First-principles data

compound & space group & case & theory & remark & low-frequency dielectric constant \\
\hline
trigonal ordered AgIn$_{0.5}$Al$_{0.5}$O$_2$ & No. 164 & - & r2SCAN meta-GGA & - & 9.8 \\
monoclinic ordered Mg$_{0.4}$Cd$_{0.2}$Hg$_{0.2}$Zn$_{0.2}$Se & No. 8 & - & DFT (PBEsol) & doubtful & 10.9 \\
rhombohedral Zn$_2$BeHgS$_4$ & No. 160 & - & DFT (PBEsol) & doubtful & 11.4 \\
monoclinic Cr$_2$Ca$_3$O$_8$ & No. 5 & - & r2SCAN+U and HSE06 & - & 22.3 \\
tetragonal Sr$_2$SH$_2$ & No. 139 & - & r2SCAN meta-GGA & - & 12.5 \\
Ba3Co(CN)3 & P63/m & - & r2SCAN meta-GGA & - & 13.9 \\
tetragonal BaNaSF & No. 129 & - & DFT-LDA & - & 10.5 \\
rhombohedral HfLa$_2$MgO$_6$ & No. 148 & using the MgLa$_2$GeO$_6$ cell parameters & DFT (PBEsol) & doubtful: two programs disagree under PBEsol & 32.7 \\
hexagonal GaInZn$_2$O$_5$ & No. 194 & - & r2SCAN meta-GGA & - & 10.3 \\
orthorhombic GdK$_2$F$_5$ & No. 62 & - & r2SCAN and HSE06 & - & 6.5 \\
Sr4SeTe3 & Cmmm & - & DFT-LDA & - & 11.8 \\
Sr2SnSe3F2 & Pnma & - & r2SCAN meta-GGA & - & 11.7 \\
tetragonal ZnMgCuF$_6$ & No. 102 & - & r2SCAN and HSE06 & - & 6.4 \\
orthorhombic Ta$_2$CdO$_6$ & No. 31 & - & r2SCANh & - & 101.6 \\
orthorhombic In$_2$O$_3$ & No. 60 & under biaxial strain of +4.5% in the (001) plane & r2SCAN meta-GGA & doubtful & 17.0 \\
LaGaOS2 & Pbcm & - & DFT (PBEsol) & - & 23.0 \\